Computed values

| Formula | Method | Hole barrier from Cs₂PtCl₆ into PbF₂ [eV] | Electron barrier from PbF₂ into Cs₂PtCl₆ [eV] |
|---|---|---|---|
| cubic Cs₂PtCl₆(110) on a cubic PbF₂(110) substrate, fit 2 | r2SCAN+rVV10 with HSE06 band edges | -0.494 | -2.77 |